DFT results

With r2SCAN, we obtain for HfVAl6 (space group P4/mmm) a D(EF) with spin-orbit interaction of 0.26 per eV per atom and a SOC-corrected cohesive energy of 4.39 eV per atom. Calculations on the manganese palladium telluride Mn2PdTe6 (space group P-31m) with r2SCAN+rVV10 yield a D(EF) with spin-orbit interaction of 0.38 per eV per atom. Calculations on YPtGa4 intermetallic (space group Cmcm) with r2SCAN yield a D(EF) with spin-orbit interaction of 0.27 per eV per atom. With r2SCAN, we obtain for HfPt6Ag (space group P4/mmm) a D(EF) with spin-orbit interaction of 0.88 per eV per atom. With r2SCAN+rVV10, we obtain for Y8Pt3Te4S (space group R-3m) a D(EF) with spin-orbit interaction of 0.59 per eV per atom. Calculations on ordered Hf0.5Zr1.5InC (space group P3m1) with r2SCAN yield a D(EF) with spin-orbit interaction of 0.25 per eV per atom. With r2SCAN, we obtain for CaPd6Bi2 intermetallic (space group P-3m1) a D(EF) with spin-orbit interaction of 0.49 per eV per atom. Calculations on Pd3Sn2 intermetallic (space group Ibam) with r2SCAN yield a D(EF) with spin-orbit interaction of 0.41 per eV per atom.